Simulation summary

Q: What does GGA-PBEsol give for AlIn3As2Sb2 (space group Fmm2)?
A: The unit cell volume is 953.8 Å³, the number of formula units Z is 4 and the volume per atom is 29.81 Å³.

Task: estimate the r2SCAN+rVV10 result for ZrSnW2N6 (space group P3).
Answer: volume of the unit cell (80 atoms) 1286 Å³